{"compound": "CrHfNO", "space_group": "R3m, No. 160", "method": "PBEsol", "unit cell volume (hexagonal axes, Z = 3) [Å³]": 122.4}
{"compound": "GdO12Sc5Te", "space_group": "P1, No. 1", "method": "MACE-MPA-0 (machine-learned potential)", "volume of the conventional unit cell [Å³]": 232.1, "number of formula units Z": 1}
{"compound": "Cd4HgSe5", "space_group": "Cm, No. 8", "method": "MACE-MPA-0+D3(BJ) (machine-learned potential)", "unit cell volume [Å³]": 582.0, "number of formula units Z": 2}
{"compound": "rock-salt InP", "space_group": "Fm-3m", "method": "HSE06", "volume of the conventional unit cell (Z = 4) [Å³]": 164.3}
{"compound": "CoGeNb", "space_group": "Pnma, No. 62", "method": "SevenNet-l3i5 (machine-learned potential)", "conventional cell volume [Å³]": 171.6, "number of atoms in the cell": 12}
{"compound": "Pt2Co3Ni2Al7", "space_group": "P2/m", "method": "vdW-DF2", "remark": "doubtful", "unit cell volume (14 atoms) [Å³]": 187.2}
{"compound": "Ba4S7SeSn2", "space_group": "P1, No. 1", "method": "PBEsol", "volume of the conventional unit cell [Å³]": 410.7, "number of atoms in the cell": 14, "volume per atom [Å³]": 29.34}
{"compound": "GeN8Si3Sn2", "space_group": "Pm, No. 6", "method": "SevenNet-0 (machine-learned potential)", "conventional cell volume [Å³]": 182.0, "number of formula units Z": 1, "volume per atom [Å³]": 13.00}
{"compound": "CdMnS2", "space_group": "R3m", "method": "PBE", "remark": "not the ground state", "volume of the conventional unit cell (hexagonal axes) [Å³]": 288.7, "number of atoms in the cell": 12, "volume per atom [Å³]": 24.06}
{"compound": "Fe2ReSi", "space_group": "Fm-3m, No. 225", "method": "r2SCAN", "cell volume V (Z = 4) [Å³]": 190.3}
{"compound": "AuGa", "space_group": "Pnma, No. 62", "method": "LDA", "unit-cell volume (8 atoms) [Å³]": 135.0}
{"compound": "GaLa", "space_group": "Cmcm, No. 63", "method": "r2SCAN+SOC", "unit cell volume (Z = 8) [Å³]": 406.4, "volume per atom [Å³]": 25.40}
{"compound": "Fe2Ir3Sn", "space_group": "Cmmm, No. 65", "method": "r2SCAN", "volume of the conventional unit cell [Å³]": 175.1, "number of atoms in the cell": 12, "volume per atom [Å³]": 14.59}
{"compound": "RuAl5", "space_group": "I4/mcm", "method": "PBEsol", "conventional cell volume [Å³]": 393.4, "number of atoms in the cell": 24}
{"compound": "Ag3Cl10Co2", "space_group": "R-3, No. 148", "method": "r2SCAN+U", "volume of the conventional unit cell (hexagonal axes, Z = 3) [Å³]": 1349}
{"compound": "Al2InN6Sc3", "space_group": "Pmm2, No. 25", "method": "MACE-MPA-0 (machine-learned potential)", "cell volume [Å³]": 129.4, "number of atoms in the cell": 12}